Sc4HfN4 (No. 166) by PBEsol + SOC => phonon-limited resistivity at 300 K 24.0 μΩ cm
WCoP2 (No. 194) by r²SCAN => phonon-limited resistivity at 300 K 26.0 μΩ cm
SrCaCuGa (No. 38), constrained to the SrCaPdGa lattice by r²SCAN => phonon-limited resistivity at 300 K 33.3 μΩ cm
Ca3GaN (Pm-3m) by r²SCAN (remark: doubtful: two programs disagree under PBEsol) => phonon-limited resistivity at 300 K 36.8 μΩ cm
Ti3TaAl4 (No. 5) by PBEsol => phonon-limited resistivity at 300 K 122.8 μΩ cm
Ti4InAl (P-6m2) by r²SCAN (remark: doubtful) => phonon-limited resistivity at 300 K 132.0 μΩ cm